Computed values

HSE06 predicts that ordered Cd0.75Hg0.25Se (R3m) has a min. optical phonon freq. at Γ (imag. as negative) of 23.90 1/cm.

r²SCAN predicts that CaUP2 (R-3m) has a formation enthalpy of -1.36 eV per atom.

r2SCAN+D3(BJ) predicts that ZrSn2S5Se (P3m1) (+1.6% biaxial strain in the (0001) plane) (remark: without LO-TO splitting) has a highest Γ-point phonon frequency of 342 1/cm.

r2SCAN+rVV10 shifted to the HSE06 gap predicts that C10H10Br4Cl2N2O2U (P-1) has a lowest photon energy with direct absorption coefficient α_dir ≥ 1 μm⁻¹ of 3.91 eV, a calculated excess of the optical onset over the energy gap of 0.18 eV, a lowest photon energy with direct absorption coefficient α_dir ≥ 10 μm⁻¹ of 4.00 eV, an absorption coefficient at 589 nm from direct transitions of 0.00 per μm and a maximum theoretical PV efficiency for a 0.5-micrometer-thick absorber (direct absorption only) of 0.1 %.